Computed values

r²SCAN run on Hf6O (R-3) finished: avg. on-site spring constant k of Hf = 169 N/m, avg. on-site spring constant k of O = 155 N/m
r²SCAN run on Ca4Ag3F12 (Im-3) finished: avg. on-site spring constant k of Ag = 102 N/m, avg. on-site spring constant k of Ca = 148 N/m, avg. on-site spring constant k of F = 72 N/m
r²SCAN run on ErAu2In (Fm-3m) finished: avg. on-site spring constant k of Er = 107 N/m, avg. on-site spring constant k of Au = 51 N/m, avg. on-site spring constant k of In = 74 N/m
r²SCAN run on MgSb2O6 (P42/mnm) finished: avg. on-site spring constant k of Mg = 183 N/m, avg. on-site spring constant k of Sb = 578 N/m, avg. on-site spring constant k of O = 257 N/m